TaNbW₂S₇O [Cm, #8] was studied in PET-MAD-S 1.6 (machine-learned potential), where its volume of the unit cell equals 438.3 Å³ and its number of formula units Z equals 2.